DFT results

According to PBEsol+DMFT, CrB₂ (P6₃/mmc) has a coefficient of the T-linear term in the electronic heat capacity of 3.291 mJ/(mol K²). Experimentally, CrB2 (P6/mmm) has a Sommerfeld coefficient of 13.59 mJ/(mol K²).

According to PBEsol+DMFT, Mn₃Al₅ (P4/mmm) has a coefficient of the T-linear term in the electronic heat capacity of 81.92 mJ/(mol K²).

According to r2SCAN meta-GGA, Pd₈Cu₂Ge (C2/m) has a distance to the convex hull of 37 meV per atom, a cohesive energy Ec of 4.22 eV/atom, an electronic DOS g(EF) of 0.66 per eV per atom, a Sommerfeld constant without mass enhancement of 16.9 mJ/(mol K²) and a density of 11.08 g cm⁻³.

At the r2SCAN meta-GGA level, Zr₂In₃ (P4/m) shows a distance to the convex hull of 0.0 meV per atom, a cohesive energy Ec of 4.14 eV/atom, an electronic DOS g(EF) of 0.51 per eV per atom, a Sommerfeld constant without mass enhancement of 5.95 mJ/(mol K²) and a density of 7.90 g cm⁻³.

At the DFT (PBEsol) level, PbCd₂SSe₂ (P3̄m1) shows a minimum optical phonon frequency ω_min at the Γ point (imaginary modes negative) of 56.96 cm-1, an average linear CTE at 300 K of 19.87 ×10⁻⁶ K⁻¹, a linear thermal expansivity normal to the c-axis at 300 K of 18.65 ×10⁻⁶ K⁻¹, a c-axis coefficient of thermal expansion (CTE) at 300 K of 22.30 ×10⁻⁶ K⁻¹, a Grüneisen coefficient at a temperature of 300 K of 2.357 and a Cp at 300 K of 152.04 J/(mol K).

At the r²SCAN+U level, Sr₂AlMoO₆ (I4/mmm) shows a heat capacity at 50 K and constant volume of 29 J/(mol K), a heat capacity at 100 K and constant volume of 84 J/(mol K), a heat capacity at 200 K and constant volume of 157 J/(mol K), a heat capacity at 298 K and constant volume of 194 J/(mol K), a heat capacity at 600 K and constant volume of 232 J/(mol K) and a heat capacity at 1000 K and constant volume of 243 J/(mol K).

According to r2SCAN meta-GGA, SrIr₄P₃ (P4/mmm) has a distance to the convex hull of 60 meV per atom, a cohesive energy Ec of 5.82 eV/atom, an electronic DOS g(EF) of 0.32 per eV per atom, a Sommerfeld constant without mass enhancement of 6.08 mJ/(mol K²), a density of 11.65 g cm⁻³ and an E_form (SOC) of -0.740 eV/atom.

At the PBEsol+DMFT level, CaNbP (P4/nmm) (using the CaZrP cell parameters) shows a coefficient of the T-linear term in the electronic heat capacity of 7.596 mJ/(mol K²).

At the r2SCAN meta-GGA level, MnAu₃ (P6₃/mmc) shows a distance to the convex hull of 22 meV per atom, a cohesive energy Ec of 3.59 eV/atom, an electronic DOS g(EF) of 0.36 per eV per atom, a Sommerfeld constant without mass enhancement of 3.40 mJ/(mol K²), a density of 15.74 g cm⁻³ and an E_form (SOC) of -0.227 eV/atom.

According to r2SCAN meta-GGA, Cu₅GaP (P4/mmm) has a distance to the convex hull of 72 meV per atom, a cohesive energy Ec of 3.75 eV/atom, an electronic DOS g(EF) of 0.29 per eV per atom, a Sommerfeld constant without mass enhancement of 4.76 mJ/(mol K²) and a density of 7.80 g cm⁻³.

At the r2SCAN meta-GGA level, MnPtSi (Pnma) shows a distance to the convex hull of 0.0 meV per atom, a cohesive energy Ec of 5.19 eV/atom, an electronic DOS g(EF) of 0.40 per eV per atom, a Sommerfeld constant without mass enhancement of 2.82 mJ/(mol K²), a density of 10.63 g cm⁻³ and an E_form (SOC) of -0.655 eV/atom.

According to r2SCAN meta-GGA, amorphous Ni61Si39 (remark: a learned potential made the glass) has an electronic DOS g(EF) of 0.35 per eV per atom and a γ_band of 0.99 ×10⁻⁴ k_B/K per atom.